First-principles data

DFT (r2SCAN) run on BaRhAuP (P4/nmm, #129) finished: DOS at EF = 0.49 per eV per atom
DFT (r2SCAN) run on Ti4GeC2Bi (P-6m2, #187) finished: DOS at EF = 0.55 per eV per atom
r2SCAN+rVV10 run on Ho5Bi3 (Pnma, #62) finished: DOS at EF = 0.65 per eV per atom
DFT (r2SCAN) run on Ba3Lu2TcO9 (P-3m1) finished: DOS at EF = 0.14 per eV per atom
DFT (r2SCAN) run on V6FeRu5 (Immm, #71) finished: DOS at EF = 0.98 per eV per atom
DFT (r2SCAN) run on MgInCr4Se8 (F-43m, #216) finished: DOS at EF = 0.43 per eV per atom
DFT (r2SCAN) run on Hf2Rh2Au (P4/mbm) finished: DOS at EF = 0.63 per eV per atom
DFT (r2SCAN) run on Nb4AuB2S (P-6m2, #187) finished: DOS at EF = 0.47 per eV per atom
DFT (r2SCAN) run on Ba3Mg7Zn2 (R-3m) finished: DOS at EF = 0.70 per eV per atom
DFT (r2SCAN) run on PtAlRhO6 (P-31c, #163) finished: DOS at EF = 0.21 per eV per atom
DFT (r2SCAN) run on beta-PaH3 finished: DOS at EF = 0.78 per eV per atom
DFT (r2SCAN) run on Y2AuZn4Al3 (P-4m2, #115) finished: DOS at EF = 0.35 per eV per atom
DFT (r2SCAN) run on Ba3InGe (Fmmm, #69) finished: DOS at EF = 0.57 per eV per atom
DFT (r2SCAN) run on LaZrRh (P4/nmm) finished: DOS at EF = 0.97 per eV per atom
DFT (r2SCAN) run on WNi9Si2 (P4/mmm, #123) finished: DOS at EF = 0.72 per eV per atom
DFT (r2SCAN) run on SrLaGa3 (Cmcm, #63) finished: DOS at EF = 0.51 per eV per atom